Simulation summary

R-3 CaPdF6 (11-20)/I4/mmm SnF4 (001) / r2SCAN+rVV10 / work of interfacial separation 0.448 J m⁻² / shortest interatomic distance across the interface 2.13 angstrom / interface dipole barrier -1.30 eV
R-3m Bi (0001)/Fddd RuGa2 (001) / r2SCAN+rVV10 (remark: this method failed a lab check: work of separation) / work of interfacial separation 1.58 J m⁻²
Fm-3m Au (111)/Pmc21 AlInN2 (010) [wurtzite (10-10)], coincidence cell 2 / r2SCAN+rVV10 (remark: this method failed a lab check: work of separation) / work of interfacial separation 1.74 J m⁻²
Pm-3m NbO (100)/Fm-3m LuS (100) / r2SCAN+rVV10 / work of interfacial separation 1.59 J m⁻² / shortest interatomic distance across the interface 2.47 angstrom / CPD 1.00 eV
Im-3m Na (111)/R-3m PdCoO2 (0001), coincidence cell 4 / r2SCAN+rVV10 / work of interfacial separation 3.71 J m⁻² / shortest interatomic distance across the interface 2.13 angstrom / CPD -5.24 eV
I4/mmm Ba2SnO4 (001)/Fm-3m CaS (100) / r2SCAN+rVV10 / work of interfacial separation 1.06 J m⁻² / shortest interatomic distance across the interface 2.58 angstrom / interface dipole barrier -2.39 eV
P213 PdGa(100) on I41/amd Mo2N(001) / r2SCAN+rVV10 / work of interfacial separation 2.46 J m⁻² / shortest interatomic distance across the interface 2.40 angstrom / CPD 0.70 eV
Pm-3m RuAl (100)/C2/m Ga2O3 (100) / r2SCAN+rVV10 (remark: this method failed a lab check: work of separation) / work of interfacial separation 2.27 J m⁻²
P21/m PbTi3O7 (100)/Fm-3m LiI (110) / r2SCAN+rVV10 / work of interfacial separation 0.39 J m⁻² / shortest interatomic distance across the interface 1.86 angstrom / interface dipole barrier -0.87 eV
P63/mcm Hf5Si3 (10-11)/I-42d AgGaTe2 (101) / r2SCAN+rVV10 (remark: this method failed a lab check: work of separation) / work of interfacial separation 1.98 J m⁻²
Fm-3m Ag(110) on Pm-3m CsAu(110) / r2SCAN+rVV10 (remark: this method failed a lab check: work of separation) / work of interfacial separation 1.04 J m⁻²
I41/amd Zr9S2 (110)/Fm-3m PrH2 (110) / r2SCAN+rVV10 / work of interfacial separation 2.09 J m⁻² / shortest interatomic distance across the interface 2.04 angstrom / CPD 1.65 eV